Computed values

C2H5AgN2O5 [P21] by r²SCAN+rVV10 => nitrogen 2p occupation number per atom 2.8, occupied N 2p band centre relative to the VBM -8.19 eV, hydrogen 1s occupation number per atom 0.5, occupied H 1s band centre relative to the VBM -7.07 eV
RhNiNb [#38] by r2SCAN => niobium 4d occupation number per atom 4.2, occupied Nb 4d band centre relative to EF -3.08 eV, nickel 3d occupation number per atom 8.8, occupied Ni 3d band centre relative to EF -2.08 eV, rhodium 4d occupation number per atom 8.2, occupied Rh 4d band centre relative to EF -3.27 eV
GaNiTi [#194] by r2SCAN => gallium 4p occupation number per atom 2.7, occupied Ga 4p band centre relative to EF -3.10 eV
C12H12Br4CuN2 [#2] by r²SCAN+rVV10 => carbon 2p occupation number per atom 2.8, occupied C 2p band centre relative to the VBM -5.61 eV, bromine 4p occupation number per atom 5.3, occupied Br 4p band centre relative to the VBM -2.14 eV
Mo2TaTi2 [#166] by r2SCAN => titanium 3d occupation number per atom 2.8, occupied Ti 3d band centre relative to EF -1.50 eV, tantalum 5d occupation number per atom 4.0, occupied Ta 5d band centre relative to EF -1.96 eV, molybdenum 4d occupation number per atom 5.5, occupied Mo 4d band centre relative to EF -1.93 eV
ZnCu2PdSc4 [#166] by r2SCAN => scandium 3d occupation number per atom 1.9, occupied Sc 3d band centre relative to EF -1.93 eV, palladium 4d occupation number per atom 9.3, occupied Pd 4d band centre relative to EF -3.82 eV, copper 3d occupation number per atom 9.7, occupied Cu 3d band centre relative to EF -3.27 eV
Ru4MnVSi2 [#166] by r2SCAN => silicon 3p occupation number per atom 2.8, occupied Si 3p band centre relative to EF -5.08 eV
copper cobalt tin selenide (Cu2CoSnSe4) [#82] by r2SCAN => tin 5p occupation number per atom 2.0, selenium 4p occupation number per atom 4.7, occupied Se 4p band centre relative to the VBM -3.76 eV
Mn2VAs [#225] by r2SCAN => arsenic 4p occupation number per atom 4.0, occupied As 4p band centre relative to EF -5.39 eV
CoN2H6Cl2 [#12] by r²SCAN+U+rVV10 => cobalt 3d occupation number per atom 7.2, occupied Co 3d band centre relative to the VBM -2.69 eV, nitrogen 2p occupation number per atom 4.3, occupied N 2p band centre relative to the VBM -5.46 eV, hydrogen 1s occupation number per atom 0.5, occupied H 1s band centre relative to the VBM -6.69 eV
C18H19NO2 [#2] by r²SCAN+rVV10 => nitrogen 2p occupation number per atom 3.4, occupied N 2p band centre relative to the VBM -5.02 eV
NpCa2K2O6 [#12] by r²SCAN+U => potassium 3p occupation number per atom 6.0, occupied K 3p band centre relative to the VBM -12.29 eV, neptunium 6d occupation number per atom 1.7, occupied Np 6d band centre relative to the VBM -2.73 eV, neptunium 5f occupation number per atom 3.5, occupied Np 5f band centre relative to the VBM -1.08 eV
Np2CeK3Te6 [#12] by r²SCAN+rVV10 => potassium 3p occupation number per atom 6.0, occupied K 3p band centre relative to the VBM -14.28 eV, cerium 5d occupation number per atom 1.8, cerium 4f occupation number per atom 1.2, occupied Ce 4f band centre relative to the VBM -0.16 eV, neptunium 6d occupation number per atom 1.9
GaNi15Cr4 [#123] by r2SCAN => chromium 3d occupation number per atom 5.1, occupied Cr 3d band centre relative to EF -2.45 eV, nickel 3d occupation number per atom 8.8, occupied Ni 3d band centre relative to EF -2.11 eV, gallium 4s occupation number per atom 1.3, occupied Ga 4s band centre relative to EF -7.60 eV
Cu2Fe3Sb(PO4)6 [P1] by r²SCAN+U => antimony 5p occupation number per atom 1.1, occupied Sb 5p band centre relative to the VBM -7.23 eV, phosphorus 3p occupation number per atom 1.0, occupied P 3p band centre relative to the VBM -5.33 eV, oxygen 2p occupation number per atom 5.1, occupied O 2p band centre relative to the VBM -3.13 eV
Sc6Ge2TeS3 [#12] by r2SCAN => scandium 3d occupation number per atom 1.9, occupied Sc 3d band centre relative to EF -2.90 eV, germanium 4s occupation number per atom 1.4, occupied Ge 4s band centre relative to EF -8.58 eV, germanium 4p occupation number per atom 3.4, occupied Ge 4p band centre relative to EF -2.06 eV
ordered CaIn0.5Ga3.5 [#115] by r2SCAN => gallium 4p occupation number per atom 2.3, occupied Ga 4p band centre relative to EF -3.68 eV
Sc2CaTe4 [#63] by r²SCAN+rVV10 => scandium 3d occupation number per atom 1.7, occupied Sc 3d band centre relative to the VBM -2.61 eV, tellurium 5s occupation number per atom 1.8, occupied Te 5s band centre relative to the VBM -10.98 eV, tellurium 5p occupation number per atom 4.9, occupied Te 5p band centre relative to the VBM -2.56 eV
InAgYGd [#216] by r2SCAN => silver 4d occupation number per atom 9.8, occupied Ag 4d band centre relative to EF -4.89 eV, indium 5s occupation number per atom 1.2, occupied In 5s band centre relative to EF -5.64 eV, indium 5p occupation number per atom 2.7, occupied In 5p band centre relative to EF -1.59 eV
Pb2OICl [#67] by r²SCAN+rVV10 => lead 6s occupation number per atom 1.9, occupied Pb 6s band centre relative to the VBM -5.98 eV, lead 6p occupation number per atom 1.2, occupied Pb 6p band centre relative to the VBM -2.61 eV, oxygen 2p occupation number per atom 4.9, occupied O 2p band centre relative to the VBM -2.18 eV
Pd3MnLa2Sb4 [#115] by r2SCAN => lanthanum 5d occupation number per atom 2.1, occupied La 5d band centre relative to EF -2.66 eV, lanthanum 4f occupation number per atom 0.2, occupied La 4f band centre relative to EF -1.75 eV, manganese 3d occupation number per atom 5.5, occupied Mn 3d band centre relative to EF -3.41 eV
Au5Y3 [#189] by r2SCAN => yttrium 4d occupation number per atom 2.1, occupied Y 4d band centre relative to EF -2.95 eV, gold 5d occupation number per atom 9.6, occupied Au 5d band centre relative to EF -5.05 eV
ScHfZr2O [P4/mmm] by r2SCAN => scandium 3d occupation number per atom 1.7, occupied Sc 3d band centre relative to EF -1.69 eV, hafnium 5d occupation number per atom 3.0, occupied Hf 5d band centre relative to EF -1.12 eV, zirconium 4d occupation number per atom 3.0, occupied Zr 4d band centre relative to EF -1.52 eV
La2AsS [R-3m] by r²SCAN+rVV10 => lanthanum 5d occupation number per atom 2.0, lanthanum 4f occupation number per atom 0.2, occupied La 4f band centre relative to EF -2.38 eV, arsenic 4s occupation number per atom 1.4, occupied As 4s band centre relative to EF -10.50 eV, arsenic 4p occupation number per atom 3.7
Cs2PSe5 [#2] by r²SCAN+rVV10 => cesium 5p occupation number per atom 6.0, occupied Cs 5p band centre relative to the VBM -7.77 eV, phosphorus 3p occupation number per atom 3.0, selenium 4p occupation number per atom 4.5, occupied Se 4p band centre relative to the VBM -2.05 eV
neodymium oxide (Nd2O3) [#164] by r2SCAN => neodymium 5d occupation number per atom 1.3, occupied Nd 5d band centre relative to the VBM -2.04 eV, oxygen 2p occupation number per atom 4.9, occupied O 2p band centre relative to the VBM -1.39 eV
RbAlBP2O9H [#14] by r2SCAN => boron 2p occupation number per atom 1.1, occupied B 2p band centre relative to the VBM -6.67 eV, phosphorus 3p occupation number per atom 1.1, occupied P 3p band centre relative to the VBM -5.40 eV, oxygen 2p occupation number per atom 5.0, occupied O 2p band centre relative to the VBM -3.10 eV
Pt4NiLa2Sb3 [#115] by r2SCAN => lanthanum 5d occupation number per atom 2.2, occupied La 5d band centre relative to EF -2.63 eV, lanthanum 4f occupation number per atom 0.2, occupied La 4f band centre relative to EF -1.97 eV, nickel 3d occupation number per atom 8.8, occupied Ni 3d band centre relative to EF -1.61 eV
RuYLa2Ba [#123] by r2SCAN => barium 5p occupation number per atom 5.9, occupied Ba 5p band centre relative to EF -14.34 eV, lanthanum 5d occupation number per atom 2.4, occupied La 5d band centre relative to EF -1.52 eV, lanthanum 4f occupation number per atom 0.2, occupied La 4f band centre relative to EF -1.49 eV
HgTlNa2Cl6 [#146] by r²SCAN+rVV10 => thallium 6s occupation number per atom 1.5, occupied Tl 6s band centre relative to EF -4.71 eV, thallium 6p occupation number per atom 1.1, mercury 5d occupation number per atom 10, occupied Hg 5d band centre relative to EF -6.52 eV, chlorine 3p occupation number per atom 5.6
C14H19NO2 [#4] by r²SCAN+rVV10 => carbon 2p occupation number per atom 2.9, occupied C 2p band centre relative to the VBM -4.55 eV, hydrogen 1s occupation number per atom 0.7, occupied H 1s band centre relative to the VBM -4.77 eV, oxygen 2p occupation number per atom 4.6, occupied O 2p band centre relative to the VBM -2.66 eV
CrLaAsO [#129] by r2SCAN => lanthanum 5d occupation number per atom 1.4, occupied La 5d band centre relative to EF -3.94 eV, lanthanum 4f occupation number per atom 0.2, occupied La 4f band centre relative to EF -3.08 eV, chromium 3d occupation number per atom 4.9, occupied Cr 3d band centre relative to EF -1.91 eV